Within WC, La3SbBi2 in Immm is found to have a DOS near EF (about ±0.4 eV) of 0.212 states/eV per atom.

An I_Te center (site 1 of 4) in Hf₃S₂Te₄ in No. 156 (1 in every 16 substituted) was studied in BEEF-vdW, where its DOS near EF (about ±0.4 eV) equals 0.290 states/eV per atom.